Task: estimate the r2SCAN+rVV10 result for rhombohedral Rb5GaAs2 in R-3m.
Answer: Ga 4s projected DOS at the Fermi level (states/eV per Ga atom) 0.031, Ga 4p projected DOS at the Fermi level (states/eV per Ga atom) 0.19, As 4s projected DOS at the Fermi level (states/eV per As atom) 0.041 and As 4p projected DOS at the Fermi level (states/eV per As atom) 0.072

Task: estimate the r2SCAN result for hexagonal Ti4GeC3 in P6_3/mmc.
Answer: Ti 3d projected DOS at the Fermi level (states/eV per Ti atom) 0.52, Ge 4s projected DOS at the Fermi level (states/eV per Ge atom) 0.010, Ge 4p projected DOS at the Fermi level (states/eV per Ge atom) 0.13 and C 2p projected DOS at the Fermi level (states/eV per C atom) 0.050

Task: estimate the r2SCAN result for orthorhombic La3Ir3Si2 in Pnma.
Answer: La 5d projected DOS at the Fermi level (states/eV per La atom) 0.77, La 4f projected DOS at the Fermi level (states/eV per La atom) 0.080, Ir 5d projected DOS at the Fermi level (states/eV per Ir atom) 0.36 and Si 3p projected DOS at the Fermi level (states/eV per Si atom) 0.35

Task: estimate the r2SCAN result for tetragonal YTiSn in P4/nmm.
Answer: Y 4d projected DOS at the Fermi level (states/eV per Y atom) 0.55, Ti 3d projected DOS at the Fermi level (states/eV per Ti atom) 0.47, Sn 5s projected DOS at the Fermi level (states/eV per Sn atom) 0.002 and Sn 5p projected DOS at the Fermi level (states/eV per Sn atom) 0.093

Task: estimate the r2SCAN result for tetragonal LaNiIn5 in P4/mmm.
Answer: La 5d projected DOS at the Fermi level (states/eV per La atom) 0.54, La 4f projected DOS at the Fermi level (states/eV per La atom) 0.18, Ni 3d projected DOS at the Fermi level (states/eV per Ni atom) 0.51, In 5s projected DOS at the Fermi level (states/eV per In atom) 0.083 and In 5p projected DOS at the Fermi level (states/eV per In atom) 0.32

Task: estimate the r2SCAN result for triclinic Mg13Ag2 in P-1.
Answer: Ag 4d projected DOS at the Fermi level (states/eV per Ag atom) 0.028

Q: What does r2SCAN give for orthorhombic ScNiSi2 in Cmcm?
A: The Sc 3d projected DOS at the Fermi level (states/eV per Sc atom) is 0.62, the Ni 3d projected DOS at the Fermi level (states/eV per Ni atom) is 0.30 and the Si 3p projected DOS at the Fermi level (states/eV per Si atom) is 0.18.

Q: What does r2SCAN give for monoclinic Y5ScSe6 in C2/m?
A: The Y 4d projected DOS at the Fermi level (states/eV per Y atom) is 0.80, the Sc 3d projected DOS at the Fermi level (states/eV per Sc atom) is 1.28 and the Se 4p projected DOS at the Fermi level (states/eV per Se atom) is 0.077.